{"formula": "CdIn2SnAs4", "sg": "No. 121", "xc": "r2SCAN+rVV10", "first moment of the normalized cadmium partial phonon density of states [cm-1]": 100, "first moment of the normalized indium partial phonon density of states [cm-1]": 119, "first moment of the normalized tin partial phonon density of states [cm-1]": 135, "first moment of the normalized arsenic partial phonon density of states [cm-1]": 171}
{"formula": "BaPdO3", "sg": "No. 185", "xc": "r²SCAN", "first moment of the normalized barium partial phonon density of states [cm-1]": 94, "first moment of the normalized palladium partial phonon density of states [cm-1]": 263, "first moment of the normalized oxygen partial phonon density of states [cm-1]": 419}
{"formula": "NiPdGe", "sg": "No. 129", "xc": "r²SCAN", "first moment of the normalized nickel partial phonon density of states [cm-1]": 209, "first moment of the normalized palladium partial phonon density of states [cm-1]": 117, "first moment of the normalized germanium partial phonon density of states [cm-1]": 193}
{"formula": "NdB3O6", "sg": "C2/c", "xc": "r²SCAN", "first moment of the normalized neodymium partial phonon density of states [cm-1]": 142, "first moment of the normalized boron partial phonon density of states [cm-1]": 882, "first moment of the normalized oxygen partial phonon density of states [cm-1]": 540}
{"formula": "C8H4CuN4NiS4", "sg": "No. 131", "xc": "r2SCAN+rVV10", "first moment of the normalized copper partial phonon density of states [cm-1]": 197, "first moment of the normalized nickel partial phonon density of states [cm-1]": 237, "first moment of the normalized carbon partial phonon density of states [cm-1]": 850, "first moment of the normalized nitrogen partial phonon density of states [cm-1]": 731, "first moment of the normalized hydrogen partial phonon density of states [cm-1]": 1670, "first moment of the normalized sulfur partial phonon density of states [cm-1]": 287}
{"formula": "M-ErTaO4", "xc": "r²SCAN", "first moment of the normalized erbium partial phonon density of states [cm-1]": 138, "first moment of the normalized tantalum partial phonon density of states [cm-1]": 186, "first moment of the normalized oxygen partial phonon density of states [cm-1]": 465}
{"formula": "Ba4LaMn3O12", "sg": "No. 166", "xc": "r2SCAN+U", "⟨ω_ph⟩ [cm-1]": 287, "Debye temperature from the mean phonon frequency [K]": 551, "widest gap in the phonon density of states [cm-1]": 101, "zero-point vibrational energy (ZPVE) [meV atom⁻¹]": 53.4, "specific heat at constant volume at 298 K [J g⁻¹ K⁻¹]": 0.394}
{"formula": "Zr3Cu", "sg": "No. 123", "xc": "r²SCAN", "first moment of the normalized zirconium partial phonon density of states [cm-1]": 141, "first moment of the normalized copper partial phonon density of states [cm-1]": 105}
{"formula": "AgCuIn2Te2Se2", "sg": "No. 5", "xc": "r2SCAN+rVV10", "⟨ω_ph⟩ [cm-1]": 119, "Debye temperature from the mean phonon frequency [K]": 228, "widest gap in the phonon density of states [cm-1]": 0, "zero-point vibrational energy (ZPVE) [meV atom⁻¹]": 22.1, "specific heat at constant volume at 298 K [J g⁻¹ K⁻¹]": 0.237}
{"formula": "Na3GaS3", "sg": "P21/c", "xc": "r²SCAN", "first moment of the normalized sodium partial phonon density of states [cm-1]": 143, "first moment of the normalized gallium partial phonon density of states [cm-1]": 187, "first moment of the normalized sulfur partial phonon density of states [cm-1]": 209}
{"formula": "C14 NbCo2", "sg": "No. 194", "xc": "r²SCAN", "first moment of the normalized niobium partial phonon density of states [cm-1]": 137, "first moment of the normalized cobalt partial phonon density of states [cm-1]": 196}
{"formula": "ZrRuP", "sg": "No. 62", "xc": "r²SCAN", "first moment of the normalized zirconium partial phonon density of states [cm-1]": 170, "first moment of the normalized ruthenium partial phonon density of states [cm-1]": 169, "first moment of the normalized phosphorus partial phonon density of states [cm-1]": 314}
{"formula": "CrSnO(BO3)", "sg": "No. 62", "xc": "r2SCAN+U", "first moment of the normalized chromium partial phonon density of states [cm-1]": 326, "first moment of the normalized tin partial phonon density of states [cm-1]": 132, "first moment of the normalized boron partial phonon density of states [cm-1]": 884, "first moment of the normalized oxygen partial phonon density of states [cm-1]": 508}
{"formula": "cotunnite-type PbBr2", "xc": "r2SCAN+rVV10", "first moment of the normalized lead partial phonon density of states [cm-1]": 54, "first moment of the normalized bromine partial phonon density of states [cm-1]": 95}
{"formula": "Lu2(SO4)3", "sg": "No. 167", "xc": "r²SCAN", "first moment of the normalized lutetium partial phonon density of states [cm-1]": 134, "first moment of the normalized sulfur partial phonon density of states [cm-1]": 709, "first moment of the normalized oxygen partial phonon density of states [cm-1]": 502}
{"formula": "Ba5Sm8Mn4O21", "sg": "No. 87", "xc": "r2SCAN+U", "first moment of the normalized barium partial phonon density of states [cm-1]": 92, "first moment of the normalized samarium partial phonon density of states [cm-1]": 150, "first moment of the normalized manganese partial phonon density of states [cm-1]": 221, "first moment of the normalized oxygen partial phonon density of states [cm-1]": 349}
{"formula": "Li3RhH4", "sg": "No. 63", "xc": "r²SCAN", "first moment of the normalized lithium partial phonon density of states [cm-1]": 315, "first moment of the normalized rhodium partial phonon density of states [cm-1]": 142, "first moment of the normalized hydrogen partial phonon density of states [cm-1]": 1086}
{"formula": "Ba3B6O11(OH)2", "sg": "No. 7", "xc": "r²SCAN", "first moment of the normalized barium partial phonon density of states [cm-1]": 99, "first moment of the normalized hydrogen partial phonon density of states [cm-1]": 1726, "first moment of the normalized boron partial phonon density of states [cm-1]": 869, "first moment of the normalized oxygen partial phonon density of states [cm-1]": 532}
{"formula": "Sr2MgBiSb", "sg": "No. 36", "xc": "r2SCAN+rVV10", "first moment of the normalized strontium partial phonon density of states [cm-1]": 102, "first moment of the normalized magnesium partial phonon density of states [cm-1]": 209, "first moment of the normalized bismuth partial phonon density of states [cm-1]": 70, "first moment of the normalized antimony partial phonon density of states [cm-1]": 101}
{"formula": "CoCrS2", "sg": "No. 115", "xc": "r2SCAN+rVV10", "first moment of the normalized cobalt partial phonon density of states [cm-1]": 188, "first moment of the normalized chromium partial phonon density of states [cm-1]": 240, "first moment of the normalized sulfur partial phonon density of states [cm-1]": 263}
{"formula": "KBiO2", "sg": "C2/c", "xc": "r²SCAN", "first moment of the normalized potassium partial phonon density of states [cm-1]": 135, "first moment of the normalized bismuth partial phonon density of states [cm-1]": 106, "first moment of the normalized oxygen partial phonon density of states [cm-1]": 347}
{"formula": "CaNbF7", "sg": "No. 11", "xc": "r²SCAN", "first moment of the normalized calcium partial phonon density of states [cm-1]": 173, "first moment of the normalized niobium partial phonon density of states [cm-1]": 294, "first moment of the normalized fluorine partial phonon density of states [cm-1]": 321}
{"formula": "L10 MgIn", "xc": "r²SCAN", "first moment of the normalized magnesium partial phonon density of states [cm-1]": 171, "first moment of the normalized indium partial phonon density of states [cm-1]": 82}
{"formula": "Sr4PtTi3O12", "sg": "No. 83", "xc": "r²SCAN", "first moment of the normalized strontium partial phonon density of states [cm-1]": 129, "first moment of the normalized platinum partial phonon density of states [cm-1]": 206, "first moment of the normalized titanium partial phonon density of states [cm-1]": 304, "first moment of the normalized oxygen partial phonon density of states [cm-1]": 405}
{"formula": "TiFeRhAl", "sg": "F-43m", "xc": "r²SCAN", "first moment of the normalized titanium partial phonon density of states [cm-1]": 268, "first moment of the normalized iron partial phonon density of states [cm-1]": 235, "first moment of the normalized rhodium partial phonon density of states [cm-1]": 193, "first moment of the normalized aluminum partial phonon density of states [cm-1]": 323}
{"formula": "hexagonal WSi2", "sg": "No. 180", "xc": "r²SCAN", "first moment of the normalized tungsten partial phonon density of states [cm-1]": 166, "first moment of the normalized silicon partial phonon density of states [cm-1]": 333}
{"formula": "NaY(CO3)F2", "sg": "No. 62", "xc": "r²SCAN", "first moment of the normalized sodium partial phonon density of states [cm-1]": 185, "first moment of the normalized yttrium partial phonon density of states [cm-1]": 198, "first moment of the normalized carbon partial phonon density of states [cm-1]": 1018, "first moment of the normalized oxygen partial phonon density of states [cm-1]": 497, "first moment of the normalized fluorine partial phonon density of states [cm-1]": 280}
{"formula": "SrB5O7F3", "sg": "No. 36", "xc": "r²SCAN", "first moment of the normalized strontium partial phonon density of states [cm-1]": 144, "first moment of the normalized boron partial phonon density of states [cm-1]": 896, "first moment of the normalized oxygen partial phonon density of states [cm-1]": 600, "first moment of the normalized fluorine partial phonon density of states [cm-1]": 350}
{"formula": "Ba2ZnSe2F2", "sg": "No. 115", "xc": "r²SCAN", "first moment of the normalized barium partial phonon density of states [cm-1]": 101, "first moment of the normalized zinc partial phonon density of states [cm-1]": 131, "first moment of the normalized selenium partial phonon density of states [cm-1]": 124, "first moment of the normalized fluorine partial phonon density of states [cm-1]": 233}
{"formula": "IrPTe", "sg": "P213", "xc": "r²SCAN", "first moment of the normalized iridium partial phonon density of states [cm-1]": 151, "first moment of the normalized phosphorus partial phonon density of states [cm-1]": 348, "first moment of the normalized tellurium partial phonon density of states [cm-1]": 173}
{"formula": "CaCoSi2O6", "sg": "No. 15", "xc": "r2SCAN+U", "first moment of the normalized calcium partial phonon density of states [cm-1]": 212, "first moment of the normalized cobalt partial phonon density of states [cm-1]": 212, "first moment of the normalized silicon partial phonon density of states [cm-1]": 584, "first moment of the normalized oxygen partial phonon density of states [cm-1]": 504}
{"formula": "In2Se3", "sg": "No. 9", "xc": "r2SCAN+rVV10", "first moment of the normalized indium partial phonon density of states [cm-1]": 123, "first moment of the normalized selenium partial phonon density of states [cm-1]": 140}